First-principles data

Formula  Symmetry  System  Method  Result
LaMg16Al12  No. 160  -  r2SCAN  EFG tensor eigenvalue Vzz for La -1.49 ×10²¹ V/m²; ηQ(La) 0.00; magnitude of the La quadrupole coupling constant 7.43 MHz; highest NQR transition frequency for La 1.59 MHz
LuPt  Cmcm  on the lattice of YPt  SevenNet-l3i5 (machine-learned potential)  lowest optical-branch frequency at the BZ center (negative for an imaginary mode) 54.07 1/cm